When C₆H₈FNO₂ (space group No. 19) is calculated with r²SCAN+rVV10, the N 2p PDOS per atom integrated over occupied states is 3.8, the VBM-referenced center of mass of the occupied N 2p partial DOS is -3.39 eV, the F 2p PDOS per atom integrated over occupied states is 5.3 and the VBM-referenced center of mass of the occupied F 2p partial DOS is -4.82 eV. We ran r²SCAN+rVV10 on AuClTe (space group No. 14) and found that its Au 5d PDOS per atom integrated over occupied states is 9.5, its VBM-referenced center of mass of the occupied Au 5d partial DOS is -4.03 eV, its Te 5s PDOS per atom integrated over occupied states is 1.9, its VBM-referenced center of mass of the occupied Te 5s partial DOS is -11.04 eV, its Te 5p PDOS per atom integrated over occupied states is 4.0 and its VBM-referenced center of mass of the occupied Te 5p partial DOS is -2.69 eV.